DFT results

Heusler ScPt₂Al by DFT (r2SCAN) -> density 11.98 g/cm³, cohesive energy 5.93 eV/atom, states at Fermi level 0.42 per eV per atom
PbBi2Se4 [R-3m] by DFT (PBE) -> density 7.11 g/cm³, energy above competing phases 1 meV/atom, cohesive energy 3.08 eV/atom
Ge(NH₂)₂ [#15] by r2SCAN+rVV10 -> density 2.63 g/cm³, energy above competing phases 69 meV/atom, cohesive energy 3.53 eV/atom
Ba₃Lu₂O₅Te [#123] by DFT (PBE) -> density 7.04 g/cm³, cohesive energy 5.79 eV/atom
CsBeAsO₄ [#216] by DFT (r2SCAN) -> density 4.17 g/cm³, energy above competing phases 67 meV/atom, cohesive energy 4.70 eV/atom
Ag₃NiSeF₃ [#173] by DFT (r2SCAN) -> density 6.76 g/cm³, energy above competing phases 11 meV/atom, cohesive energy 3.49 eV/atom
Rb₂AgCuF₆ [#123] by DFT (r2SCAN) -> density 4.98 g/cm³, cohesive energy 3.59 eV/atom, states at Fermi level 0.096 per eV per atom
Lu2Y6Ge3I8 [P2/m] by r2SCAN+rVV10 -> density 5.65 g/cm³, energy above competing phases 44 meV/atom, cohesive energy 4.43 eV/atom, states at Fermi level 0.40 per eV per atom